First-principles data

Within r2SCAN, NiTe2Zr6 [#189] is found to have a states at the Fermi level per eV per atom of its element (Zr 4d) of 0.62, a states at the Fermi level per eV per atom of its element (Ni 3d) of 0.38, a states at the Fermi level per eV per atom of its element (Te 5s) of 0.007 and a states at the Fermi level per eV per atom of its element (Te 5p) of 0.035.

Within r2SCAN, Hf6RhZn5 [#71] is found to have a states at the Fermi level per eV per atom of its element (Hf 5d) of 0.67, a states at the Fermi level per eV per atom of its element (Rh 4d) of 0.98 and a states at the Fermi level per eV per atom of its element (Zn 3d) of 0.011.

MoPt2 [#63] was studied in r2SCAN, where its states at the Fermi level per eV per atom of its element (Mo 4d) equals 0.61 and its states at the Fermi level per eV per atom of its element (Pt 5d) equals 0.30.

Within r2SCAN, Ba2Mg6ZnAl [R-3m] is found to have a states at the Fermi level per eV per atom of its element (Ba 5d) of 0.73, a states at the Fermi level per eV per atom of its element (Zn 3d) of 0.004 and a states at the Fermi level per eV per atom of its element (Al 3p) of 0.39.

Within r2SCAN, BaW2P2 [I4/mmm] is found to have a states at the Fermi level per eV per atom of its element (Ba 5d) of 0.31, a states at the Fermi level per eV per atom of its element (W 5d) of 0.73 and a states at the Fermi level per eV per atom of its element (P 3p) of 0.088.

Within r2SCAN, Ba3Cu2Al9 [Immm] is found to have a states at the Fermi level per eV per atom of its element (Ba 5d) of 0.39, a states at the Fermi level per eV per atom of its element (Cu 3d) of 0.062 and a states at the Fermi level per eV per atom of its element (Al 3p) of 0.19.

Within r2SCAN, Ge2Ni9W [#123] is found to have a states at the Fermi level per eV per atom of its element (W 5d) of 1.82, a states at the Fermi level per eV per atom of its element (Ni 3d) of 0.70, a states at the Fermi level per eV per atom of its element (Ge 4s) of 0.013 and a states at the Fermi level per eV per atom of its element (Ge 4p) of 0.48.

Within r2SCAN, CoPt2Zr [#123] is found to have a states at the Fermi level per eV per atom of its element (Zr 4d) of 0.18, a states at the Fermi level per eV per atom of its element (Co 3d) of 0.46 and a states at the Fermi level per eV per atom of its element (Pt 5d) of 0.12.

Within r2SCAN, CaPt3AuB [P6/mmm] is found to have a states at the Fermi level per eV per atom of its element (Ca 3d) of 0.12, a states at the Fermi level per eV per atom of its element (Pt 5d) of 0.19, a states at the Fermi level per eV per atom of its element (Au 5d) of 0.077 and a states at the Fermi level per eV per atom of its element (B 2p) of 0.18.

AlMg2Pd8 [#12] was studied in r2SCAN, where its states at the Fermi level per eV per atom of its element (Pd 4d) equals 0.25 and its states at the Fermi level per eV per atom of its element (Al 3p) equals 0.33.

Within r2SCAN, Co3GeZr2 [#166] is found to have a states at the Fermi level per eV per atom of its element (Zr 4d) of 0.53, a states at the Fermi level per eV per atom of its element (Co 3d) of 0.67, a states at the Fermi level per eV per atom of its element (Ge 4s) of 0.051 and a states at the Fermi level per eV per atom of its element (Ge 4p) of 0.18.

Within r2SCAN, B2Co5GeMn2 [#127] is found to have a states at the Fermi level per eV per atom of its element (Mn 3d) of 0.31, a states at the Fermi level per eV per atom of its element (Co 3d) of 0.60, a states at the Fermi level per eV per atom of its element (Ge 4s) of 0.020, a states at the Fermi level per eV per atom of its element (Ge 4p) of 0.20 and a states at the Fermi level per eV per atom of its element (B 2p) of 0.13.

GaIrRuSc [#47] was studied in r2SCAN, where its states at the Fermi level per eV per atom of its element (Sc 3d) equals 0.21, its states at the Fermi level per eV per atom of its element (Ru 4d) equals 0.52, its states at the Fermi level per eV per atom of its element (Ir 5d) equals 0.39, its states at the Fermi level per eV per atom of its element (Ga 4s) equals 0.020 and its states at the Fermi level per eV per atom of its element (Ga 4p) equals 0.18.

Ag7ZnF12 [R-3] was studied in r2SCAN, where its states at the Fermi level per eV per atom of its element (Ag 4d) equals 0.54, its states at the Fermi level per eV per atom of its element (Zn 3d) equals 0.007 and its states at the Fermi level per eV per atom of its element (F 2p) equals 0.15.

Ag2Cu4Sr3 [#12] was studied in r2SCAN, where its states at the Fermi level per eV per atom of its element (Sr 4d) equals 0.42, its states at the Fermi level per eV per atom of its element (Cu 3d) equals 0.055 and its states at the Fermi level per eV per atom of its element (Ag 4d) equals 0.029.

Ca2NiAs2 [Cmc21] was studied in r2SCAN, where its states at the Fermi level per eV per atom of its element (Ca 3d) equals 0.18, its states at the Fermi level per eV per atom of its element (Ni 3d) equals 0.95, its states at the Fermi level per eV per atom of its element (As 4s) equals 0.005 and its states at the Fermi level per eV per atom of its element (As 4p) equals 0.43.

Cu5Sn [#216] was studied in r2SCAN, where its states at the Fermi level per eV per atom of its element (Cu 3d) equals 0.14, its states at the Fermi level per eV per atom of its element (Sn 5s) equals 0.073 and its states at the Fermi level per eV per atom of its element (Sn 5p) equals 0.81.

Ba2Fe5Ge4 [#2] was studied in r2SCAN, where its states at the Fermi level per eV per atom of its element (Ba 5d) equals 0.19, its states at the Fermi level per eV per atom of its element (Fe 3d) equals 0.42, its states at the Fermi level per eV per atom of its element (Ge 4s) equals 0.015 and its states at the Fermi level per eV per atom of its element (Ge 4p) equals 0.24.

AlSc5 [#123] was studied in r2SCAN, where its states at the Fermi level per eV per atom of its element (Sc 3d) equals 0.56 and its states at the Fermi level per eV per atom of its element (Al 3p) equals 0.22.

Within r2SCAN, Ba4RhAu [P21/c] is found to have a states at the Fermi level per eV per atom of its element (Ba 5d) of 0.37, a states at the Fermi level per eV per atom of its element (Rh 4d) of 0.093 and a states at the Fermi level per eV per atom of its element (Au 5d) of 0.014.

CrGa2Rh3 [#65] was studied in r2SCAN, where its states at the Fermi level per eV per atom of its element (Cr 3d) equals 1.52, its states at the Fermi level per eV per atom of its element (Rh 4d) equals 0.75, its states at the Fermi level per eV per atom of its element (Ga 4s) equals 0.015 and its states at the Fermi level per eV per atom of its element (Ga 4p) equals 0.097.

Within r2SCAN, CoGa2Ir2NiTi2 [#115] is found to have a states at the Fermi level per eV per atom of its element (Ti 3d) of 0.57, a states at the Fermi level per eV per atom of its element (Co 3d) of 0.30, a states at the Fermi level per eV per atom of its element (Ni 3d) of 0.82, a states at the Fermi level per eV per atom of its element (Ir 5d) of 0.33, a states at the Fermi level per eV per atom of its element (Ga 4s) of 0.029 and a states at the Fermi level per eV per atom of its element (Ga 4p) of 0.25.

Within r2SCAN+U, Sr4CmTi5O15 [C2/m] is found to have a states at the Fermi level per eV per atom of its element (Sr 4d) of 0.020, a states at the Fermi level per eV per atom of its element (Cm 6d) of 0.025, a states at the Fermi level per eV per atom of its element (Cm 5f) of 0.13, a states at the Fermi level per eV per atom of its element (Ti 3d) of 0.63 and a states at the Fermi level per eV per atom of its element (O 2p) of 0.013.

La2IrPdAu [P4/nmm] was studied in r2SCAN, where its states at the Fermi level per eV per atom of its element (La 5d) equals 0.40, its states at the Fermi level per eV per atom of its element (La 4f) equals 0.046, its states at the Fermi level per eV per atom of its element (Ir 5d) equals 0.11, its states at the Fermi level per eV per atom of its element (Pd 4d) equals 0.096 and its states at the Fermi level per eV per atom of its element (Au 5d) equals 0.025.